First-principles data

Crystal	Space group	Theory	Result
half-Heusler MgCuSb	F-43m	PBE+D3	volume of the conventional unit cell 232.8 Å³; number of formula units Z 4; volume per atom 19.40 Å³
Sr₂Ac₂Fe₄O₁₁ (strontium actinium iron oxide)	P4/mmm	DFT (r2SCAN)	volume of the conventional unit cell (Z = 1) 244.2 Å³
Ba₂AmZrO₆ (barium americium zirconium oxide)	P4/mmm	DFT (r2SCAN)	unit-cell volume 159.3 Å³; number of atoms in the cell 10; volume per atom 15.93 Å³
molybdenum borocarbide	Amm2	hybrid DFT (HSE06)	conventional cell volume (Z = 2) 78.99 Å³; volume per atom 9.874 Å³
rock-salt YSe	Fm-3m	N12	unit cell volume (Z = 4) 183.0 Å³
KLa(O2)2	C2/m	r2SCAN+rVV10	cell volume (12 atoms) 175.9 Å³
wurtzite ZnSe	P63mc	DFT (PBEsol)	conventional cell volume 89.31 Å³; number of formula units Z 2
In₂GaN₃ (indium gallium nitride)	P3m1	DFT (r2SCAN)	unit cell volume 85.08 Å³; number of atoms in the cell 6
Ti₃Mn₂Si₃ (titanium manganese silicide)	Cmcm	DFT (r2SCAN)	unit cell volume 460.8 Å³; number of atoms in the cell 32; volume per atom 14.40 Å³
InGaSbAs	P3m1	MACE-MPA-0 (machine-learned potential)	volume of the conventional unit cell 120.7 Å³; number of formula units Z 1
Pt₂GeSi	Cm	mBEEF	volume of the conventional unit cell (8 atoms) 130.8 Å³
GeHfO₃	Pm3̄m	DFT (PBE)	volume of the conventional unit cell 69.58 Å³; number of atoms in the cell 5; volume per atom 13.92 Å³